crystal & symmetry & method & distance to the convex hull [meV per atom] & density ρ [g/cm³] \\
\hline
Ce5Ta2O12 & C2/m & r2SCAN+U & 44 & 7.20 \\